Computed values

CuSbSe (Pmn21, orthorhombic) was studied in r2SCAN+DMFT at 600 K with a fixed double counting, paramagnetic, where its DMFT spectral gap in the paramagnetic state equals 0.0 eV, its DMFT mass enhancement 1/Z equals 1.00, its linear specific-heat coefficient γ (DMFT, per f.u.) equals 1.8 mJ/(mol K²), its largest single-axis instantaneous local moment from dynamical mean-field theory equals 0.41 Bohr magnetons and its maximum persistent local magnetic moment along one axis in the paramagnetic state (DMFT) equals 0.01 Bohr magnetons.
ZnFe5 (P4/mmm, tetragonal) was studied in PET-OMat-S (machine-learned potential) (remark: without LO-TO splitting), where its highest-frequency Γ mode without LO–TO splitting equals 277 1/cm.
A pair made of substitutional Si on the In site and substitutional Si on the In site in bixbyite indium(III) oxide was studied in HSE06 hybrid DFT, where its M_tot (q = +3) equals 1 Bohr magnetons and its M_tot (q = +2) equals 0 Bohr magnetons.
Within r2SCAN+rVV10 shifted to the HSE06 gap, PdTlCsBr4 (Pmmm, orthorhombic) is found to have a long-wavelength index of refraction of 1.94, an electronic part of the relative permittivity (εel) of 3.75, an optical constant n at 589 nm of 2.02, a long-wavelength Δn of 0.225, a birefringence at a wavelength of 589 nm of 0.291 and an E_onset (direct absorption, α = 1/μm) of 3.36 eV.
Al4NiSrSi2 (P4/mmm, tetragonal) was studied in r2SCAN meta-GGA, where its average Sr Bader charge equals 1.32 e, its average Ni Bader charge equals -3.77 e, its average Al Bader charge equals 1.63 e and its average Si Bader charge equals -2.03 e.
GaAg2Sr2 (C2/m, monoclinic) was studied in r2SCAN meta-GGA, where its 4d-projected local density of states at the Fermi level per eV per strontium atom equals 0.66, its 4d-projected local density of states at the Fermi level per eV per silver atom equals 0.049, its 4s-projected local density of states at the Fermi level per eV per gallium atom equals 0.038 and its 4p-projected local density of states at the Fermi level per eV per gallium atom equals 1.05.
A (110) slab of stannite ZnCu2SiTe4 (top layer ZnSiTe2, then Cu2Te2) was studied in r2SCAN+rVV10, where its work function Φ equals 5.0 eV.
Within r2SCAN meta-GGA, ScRh2In (P4/mmm) (spin-orbit: if heavy) is found to have a line resistivity at 8 nm linewidth and 300 K (square cross-section, r2SCAN with any spin-orbit coupling correction) of 41.2 micro-ohm cm.
A (10-10) slab of Rh3Y (P63/mmc, hexagonal) was studied in r2SCAN meta-GGA, where its r²SCAN adsorption energy E_ads of molecularly adsorbed N2 equals -1.35 eV.
the antiperovskite Na3OCl(110)/zinc-blende beryllium telluride (110) heterojunction was studied in r2SCAN+rVV10 with HSE06 band edges, where its valence band offset Ev(film) − Ev(substrate) equals 0.670 eV and its conduction band offset Ec(film) − Ec(substrate) equals 1.95 eV.
Within r2SCAN+U, a (001) slab of Magnéli phase Ti8O15 (top layer O, then Ti2O) is found to have a Δz of surface O (positive away from the slab center) of -0.19 Å.
Cs3KCr2O8 (P-3m1) was studied in r2SCAN meta-GGA, where its mean Bader atomic volume of cesium equals 35.1 Å^3, its mean Bader atomic volume of potassium equals 18.7 Å^3, its mean Bader atomic volume of chromium equals 7.2 Å^3 and its mean Bader atomic volume of oxygen equals 18.3 Å^3.